Simulation summary

r2SCAN with HSE06 band edges gives Y3Cu3Sb4 [I-43d, No. 220] a p-type pinning level above the valence band edge of -0.65 eV and an n-type doping limit (E_CBM − E_F) of -0.02 eV. r2SCAN with HSE06 band edges predicts that Cs(NH3)NH2 [Pnma, No. 62] (remark: only lower bounds) has a p-type pinning level above the valence band edge of 2.06 eV and an n-type doping limit (E_CBM − E_F) of 0.40 eV. r2SCAN with HSE06 band edges gives LaCO [C2/m, No. 12] (remark: only lower bounds) a p-type pinning level above the valence band edge of 3.25 eV and an n-type doping limit (E_CBM − E_F) of -0.23 eV. r2SCAN with HSE06 band edges gives Na8Ga2O7 [P2_1/c, No. 14] (remark: only lower bounds) a p-type pinning level above the valence band edge of 0.68 eV and an n-type doping limit (E_CBM − E_F) of -0.28 eV. r2SCAN with HSE06 band edges predicts that InAlN2 [Pna2_1, No. 33] has a p-type pinning level above the valence band edge of 0.28 eV and an n-type doping limit (E_CBM − E_F) of -1.32 eV. r2SCAN with HSE06 band edges predicts that Li5ReO6 [C2/m] (remark: only lower bounds) has a p-type pinning level above the valence band edge of 1.60 eV and an n-type doping limit (E_CBM − E_F) of -1.18 eV. r2SCAN with HSE06 band edges gives CaFe2O4-type SrY2O4 a p-type pinning level above the valence band edge of 0.78 eV and an n-type doping limit (E_CBM − E_F) of 0.34 eV. r2SCAN with HSE06 band edges gives β-YF3 (remark: only lower bounds) a p-type pinning level above the valence band edge of 0.48 eV and an n-type doping limit (E_CBM − E_F) of 1.11 eV. r2SCAN with HSE06 band edges predicts that stetindite (CeSiO4) (remark: only lower bounds) has a p-type pinning level above the valence band edge of 1.40 eV and an n-type doping limit (E_CBM − E_F) of -1.03 eV.